Task: estimate the r²SCAN result for ordered LaRuSi₀.₇₅Ge₀.₂₅ (space group I4mm) (at 0.5 GPa).
Answer: V/N 22 Å³ per atom

Q: What does r²SCAN give for Ti₃Al₂C₂ (space group R3̄m) (no spin)?
A: The theoretical electronic band gap is 0.0 eV.

Q: What does r²SCAN give for Sr₂AgZn₇ (space group P4̄m2)?
A: The perceptual lightness L* is 89, the CIELAB a* (+ red, − green) is 0.00, the CIELAB yellow-blue coordinate b* is 3 and the C*_ab is 3.

Q: What does r²SCAN give for YNiSn₃ (space group I4mm)?
A: The bare conduction-electron plasma energy E_p is 3.89 eV, the lowest bare plasma energy over all polarisations is 2.66 eV, the lowest bulk plasmon energy is 13.62 eV, the plasmonic figure of merit −ε′/ε″ at 633 nm is 0.27, the solar-weighted absorptance of an optically thick sample is 36 % and the daylight transmission at 10 nm thickness is 18 %.

Task: estimate the r2SCAN+rVV10 result for K₄TlNp₃Se₈ (space group R3̄m).
Answer: V/N 30 Å³ per atom

Task: estimate the r²SCAN result for CaMgZn₂O₄ (space group Cmc2₁).
Answer: formation energy per atom -2.3 eV atom⁻¹

Task: estimate the GGA-PBEsol result for zinc aluminate spinel (space group Fd3̄m) (-1% biaxial strain in the (001) plane).
Answer: lowest zone-center optical phonon frequency (negative if imaginary) 189.7 1/cm, directionally averaged lattice thermal conductivity κ_L at 300 K 30.41 W/m-K, in-plane (⊥ c) lattice thermal conductivity at 300 K 30.36 W/m-K, lattice thermal conductivity κ_L along c at 300 K 30.52 W/m-K and direction-averaged lattice contribution to the thermal conductivity at 300 K with every element isotopically pure 31.30 W/m-K
In experiments on unstrained ZnAl2O4 (Fd-3m), the thermal conductivity is 27.3 W/(m K) (ceramic, 97.0% dense, xenon flash).

Task: estimate the HSE result for Na2CrO4 (space group Cmcm).
Answer: theoretical E_g^dir 4.27 eV